Simulation summary

SrAg$_{2}$Sn$_{2}$ (P4/nmm) was studied in r²SCAN, where its energy above the convex hull equals 21 meV atom⁻¹, its crystal binding energy relative to isolated atoms equals 3.17 eV atom⁻¹, its DOS at E$_{F}$ equals 0.39 per eV per atom, its bare electronic specific heat coefficient γ equals 4.65 mJ/(mol K²), its ρ equals 7.04 g/cc and its ΔH$_{f}$ (incl. SOC) equals -0.360 eV atom⁻¹.